Simulation summary

When the cobalt manganese oxide Co2MnO6 (#2) is calculated with r2SCAN+U+rVV10, the average spin moment per Co atom including induced moments is 1 μB and the average spin moment per Mn atom including induced moments is 3 μB.

When Ga3As2Sb (#164) is calculated with SCAN, the calculated band gap E_g is 0.00 eV.

When CuPdP2O7 (#15) is calculated with r²SCAN, the net magnetic moment μ is 0.09 μB/atom.

We ran r²SCAN on the (103) surface plane of yttrium rhodium germanide YRh2Ge2 (#139) (terminated by Rh over Ge) and found that its scalar surface stress ½ Tr f (positive if tensile) is 0.0 N/m.

We ran r²SCAN on the magnesium zinc tin oxide MgZnSnO4 (#74) and found that its number of 2p electrons per oxygen atom in filled states is 5.2 and its mean energy of the filled oxygen 2p states measured from the valence band edge is -2.07 eV.

When intermetallic HfZrRhPd (#216) is calculated with r²SCAN, the volume-normalized absorption cross section of a small nanosphere in water (400–700 nm) is 26 μm²/μm³ and the volume-normalized absorption cross section of a small nanosphere in water (700–1350 nm) is 4.3 μm²/μm³.

When the (100) Si3Ge2Sn surface (#119) (4.0 Å film with H-terminated surfaces) is calculated with WC, the calculated band gap E_g is 1.39 eV.

We ran r²SCAN on intermetallic Na8AuHg2 (#12) and found that its g(E_F) is 0.36 per eV per atom.

When intermetallic TiCo2Sn (#123) (biaxially strained by +1% in the (001) plane, cell otherwise fixed) is calculated with HSE06 (remark: doubtful), the net magnetic moment μ is 0.51 μB/atom. Experimentally, unstrained TiCo2Sn (Heusler, L2_1, Fm-3m) has a saturation moment per atom of 0.472 μB.

When the (100) surface plane of samarium rhodium germanide SmRhGe3 (#107) is calculated with r²SCAN, the workfunction is 4.17 eV.

When the calcium silver phosphide CaAg2P2 (#139) is calculated with r²SCAN, the ε′(633 nm) is 4.5 and the imaginary part of the dielectric function at 633 nm is 13.

When the strontium carbide SrC2 (#12) is calculated with r²SCAN, the lowest q = 0 optical phonon frequency ν_opt (minus sign if imaginary) is 63.27 cm^-1, the average high-frequency dielectric constant is 3.358 and the long-wavelength refractive index n_∞ averaged over polarisation directions is 1.833.

When CaCoRuGe2 (F222) (F222 order) is calculated with rev-vdW-DF2, the electronic density of states near the Fermi level (within about 0.4 eV) is 0.540 states/eV per atom.

We ran r2SCAN with HSE06 band edges on YCu5 in contact with GaN (0001) (remark: this method failed its lab check) and found that its Schottky barrier Φ_n is 1.23 eV and its Schottky barrier Φ_p is 1.93 eV.

We ran r²SCAN on K5Pr4Si4O16F (#82) and found that its powder d_eff is 0.16 pm/V, its maximum SHG coefficient d for parallel pump and harmonic polarizations is 0.21 pm/V and its Miller's ratio is 0.017 pm/V.

When intermetallic Ta2RuNiSn2 (#122) is calculated with LDA (remark: doubtful: it includes the strain energy of another functional's geometry), the ΔE_f is -0.26 eV per atom.

When Mn3B7O13F (#161) (absolute temperature 600 K) is calculated with r2SCAN+U, the phonon frequency below which 50% of the heat is carried is 78 cm^-1 and the phonon frequency below which 90% of the heat is carried is 307 cm^-1.

When the magnesium iron palladium oxide MgFe2PdO6 (#146) is calculated with r2SCAN+U and HSE06 (remark: signs depend on the cell's orientation), the piezoelectric strain tensor component d11 is -1.3 pC/N, the piezoelectric strain tensor component d14 is -0.3 pC/N, the piezoelectric strain tensor component d15 is 0.3 pC/N, the piezoelectric strain tensor component d22 is 0.1 pC/N, the piezoelectric strain tensor component d31 is -1.2 pC/N and the piezoelectric strain tensor component d33 is 2.2 pC/N.

We ran HSE06 on a fluorine substitutional on tellurium in Mg3Te2Se (#9) (Wyckoff site 4a, x = 0.39, y = 0.08, z = 0.14) (remark: further charges may be stable) and found that its (1+/1-) charge transition level above the VBM is 2.49 eV and its (1+/1-) charge transition level below the CBM is 0.71 eV.

We ran BEEF-vdW on a neutral missing calcium atom in calcium silver zinc germanide Ca2AgZn4Ge3 (#115) (30-atom cell, μ_i = μ_i(pure element)) (remark: doubtful: it includes the strain energy of another functional's geometry) and found that its formation enthalpy is 2.37 eV.

We ran PBE0 on a pair made of a titanium substitutional on hafnium and a missing silicon atom in zircon-type HfSiO4 (remark: Ti_Hf–v_Si(-4) may not be converged; Ti_Hf–v_Si can rearrange into a lower defect) and found that its (3-/4-) charge transition level above the VBM is 3.38 eV.

When RbAgZrSeS2 (#11) is calculated with r2SCAN+rVV10, the V/N is 24.9 Å³/atom.

When Li2AgPuBr8 (P-1) is calculated with r2SCAN+rVV10, the magnitude of the spin contribution to the silver magnetic moment in the presence of SOC is 0.19 μB and the magnitude of the spin contribution to the plutonium magnetic moment in the presence of SOC is 3.82 μB.

We ran r²SCAN on GeSiCSn (#25) and found that its electronic density of states near the Fermi level (within about 0.2 eV) is 0.146 states/eV per atom.